Computed values

| crystal | symmetry | functional | result |
|---|---|---|---|
| Ba2CrO4 | P21/c | r2SCAN+U | largest sphere-integrated spin magnetic moment 1.48 μ_B; stabilization energy of the best altermagnetic state over the best competing magnetic state -0.5 meV per magnetic atom |
| Fe4Mn | Fmmm | r2SCAN | largest sphere-integrated spin magnetic moment 3.25 μ_B |
| AlB4V | Immm | r2SCAN | largest sphere-integrated spin magnetic moment 0.87 μ_B |
| Ba2Se6Tl3U | C2/m | r2SCAN+rVV10 | largest sphere-integrated spin magnetic moment 1.37 μ_B |